Within r2SCAN+rVV10, MnN2Se2 [C2/m] is found to have a mean Mn on-site force constant of 178 N/m, a mean N on-site force constant of 796 N/m and a mean Se on-site force constant of 113 N/m.

Within r2SCAN+U, Ni9O10Zn [P-1, No. 2] is found to have a net spin moment of 0.10 Bohr magnetons per atom.

Within HSE, HfO5Y2 [Cmcm, No. 63] is found to have a calculated band gap of 5.79 eV.

Within HSE, MgNi2O4 [I41/amd, No. 141] (remark: the magnetic order is undecided) is found to have a max. atomic moment of 0.86 μ_B, a saturation magnetic polarisation Js of 0.34 T and an energy gain of the FM state over the most stable alternative spin configuration of 0.0 meV per magnetic atom.